According to HSE06, AlCdAuTe3 (space group Cm, No. 8) has a volume of the conventional unit cell (Z = 2) of 381.5 Å³.
According to r²SCAN, K2ClBr (space group P4/mmm, No. 123) has a volume of the conventional unit cell of 134.8 Å³ and a number of formula units Z of 1.
According to MACE-MPA-0 (machine-learned potential), Zn2SrRb2Se3S (space group Cm, No. 8) has a volume of the conventional unit cell (Z = 2) of 539.3 Å³.
At the r²SCAN+D4 level, germanium(II) telluride (space group Pnma, No. 62) shows a volume of the conventional unit cell of 229.6 Å³ and a number of formula units Z of 4.
At the WC level, tetragonal tungstia (space group P4/nmm, No. 129) shows a volume of the conventional unit cell of 111.4 Å³ and a number of formula units Z of 2.
At the PET-OMat-S (machine-learned potential) level, Co5W (space group Cmmm, No. 65) shows a volume of the conventional unit cell of 136.4 Å³ and a number of formula units Z of 2.
According to r²SCAN+rVV10, CoCu (space group P-6m2) has a volume of the conventional unit cell (2 atoms) of 22.32 Å³.
At the SevenNet-l3i5 (machine-learned potential) level, Mo2Si5C7 (space group R3m, No. 160) shows a volume of the conventional unit cell (hexagonal axes, 42 atoms) of 470.9 Å³.
According to r²SCAN+SOC, SrAg4 (space group I4/mmm) has a volume of the conventional unit cell (10 atoms) of 231.9 Å³ and a volume per atom of 23.19 Å³.
At the r²SCAN level, Os2TaEr (space group P4/mmm, No. 123) shows a volume of the conventional unit cell of 69.76 Å³, a number of atoms in the cell of 4 and a volume per atom of 17.44 Å³.
According to PBE, InPdAu (space group F-43m, No. 216) has a volume of the conventional unit cell of 259.5 Å³ and a number of formula units Z of 4.
According to r²SCAN+rVV10, rock-salt ytterbium monoarsenide has a volume of the conventional unit cell of 189.7 Å³ and a number of atoms in the cell of 8.
At the HSE06+D3 level, chalcopyrite ZnGeSb2 shows a volume of the conventional unit cell of 436.5 Å³ and a number of formula units Z of 4.
At the HSE06 level, Ge9Si (space group R3m) shows a volume of the conventional unit cell (hexagonal axes) of 679.1 Å³ and a number of formula units Z of 3.
According to PBEsol, UCuPO (space group P4/nmm) has a volume of the conventional unit cell (Z = 2) of 111.5 Å³.
At the SCAN+rVV10 level, AlIn2P3 (space group C2/m, No. 12) shows a volume of the conventional unit cell (12 atoms) of 233.5 Å³.
According to r²SCAN+rVV10, ZrSrN2 (space group P4/nmm, No. 129) has a volume of the conventional unit cell (8 atoms) of 135.1 Å³.
According to MACE-MPA-0 (machine-learned potential), Ti2ZrHfSr4O12 (space group I4/mmm, No. 139) has a volume of the conventional unit cell of 534.1 Å³ and a number of formula units Z of 2.
At the r²SCAN level, Y2SiS (space group I41/amd) shows a volume of the conventional unit cell of 372.2 Å³, a number of formula units Z of 4 and a volume per atom of 23.26 Å³.
At the r²SCAN level, ZrSr2TeO6 (space group R-3, No. 148) shows a volume of the conventional unit cell (hexagonal axes) of 433.8 Å³ and a number of formula units Z of 3.
At the rVV10 level, MoSnS4 (space group P-6m2, No. 187) shows a volume of the conventional unit cell (Z = 1) of 124.4 Å³ and a volume per atom of 20.74 Å³.
At the HSE06 level, Sn4S5 (space group I4/m) shows a volume of the conventional unit cell (18 atoms) of 439.7 Å³.
At the revPBE level, PbCrO4 (space group P21/c) (remark: it relaxed far from the starting structure) shows a volume of the conventional unit cell (24 atoms) of 413.0 Å³.
At the r²SCAN+rVV10 level, Cu8Rb3Se6 (space group C2/m, No. 12) shows a volume of the conventional unit cell of 703.8 Å³ and a number of formula units Z of 2.
At the r²SCAN level, NiLaSi (space group I41md, No. 109) shows a volume of the conventional unit cell (12 atoms) of 245.2 Å³.
According to r²SCAN, KCuZrS3 (space group Cmcm) has a volume of the conventional unit cell (24 atoms) of 518.9 Å³.
According to PBEsol, chalcopyrite silver indium ditelluride has a volume of the conventional unit cell of 528.0 Å³, a number of formula units Z of 4 and a volume per atom of 33.00 Å³.
At the r²SCAN+rVV10 level, Ga2Ge3Bi5 (space group P1, No. 1) shows a volume of the conventional unit cell of 2306 Å³ and a number of atoms in the cell of 80.
At the r²SCAN level, WVZr (space group P4/nmm, No. 129) shows a volume of the conventional unit cell of 103.2 Å³ and a number of atoms in the cell of 6.
At the r²SCAN+U level, K2NiF4-type dirubidium manganese tetrafluoride shows a volume of the conventional unit cell of 248.5 Å³ and a number of atoms in the cell of 14.
According to r²SCAN, PdCoSi4 (space group R-3m, No. 166) has a volume of the conventional unit cell (hexagonal axes, 18 atoms) of 252.5 Å³.
At the PET-OMat-S (machine-learned potential) level, VZrHf2N4 (space group Pmmm, No. 47) shows a volume of the conventional unit cell of 89.64 Å³ and a number of atoms in the cell of 8.